{"formula": "GST124 (0001) grown on cesium tellurium chloride (111)", "xc": "r2SCAN+rVV10 with HSE06 band edges", "valence offset (film less substrate) [eV]": 2.05}
{"formula": "Pnma La2TiO5(001) on F-43m CdTe(110)", "xc": "r2SCAN+rVV10 with HSE06 band edges", "valence offset (film less substrate) [eV]": -2.12, "conduction offset (film less substrate) [eV]": 1.68}
{"formula": "lanthanum fluorosulfide (001) grown on tantalum(V) nitride (001)", "xc": "r2SCAN+rVV10 with HSE06 band edges", "valence offset (film less substrate) [eV]": -1.37, "conduction offset (film less substrate) [eV]": -1.25}
{"formula": "Na2PtO2 (011) grown on zinc silicon nitride (100)", "xc": "r2SCAN+rVV10 with HSE06 band edges", "valence offset (film less substrate) [eV]": -0.205, "conduction offset (film less substrate) [eV]": -1.90}